compound  system  method  remark  unrelaxed charge transition level from E_VBM, 0 → +1 in the 0 geometry [eV]  vertical trap depth below the conduction band edge for q = 0 → +1 [eV]
Al–O glass (40 at.% Al and 60 at.% O)  fluorine-on-oxygen substitution (FO), avg. over sites  HSE  this method missed its lab check; a learned potential made the glass  2.96  2.50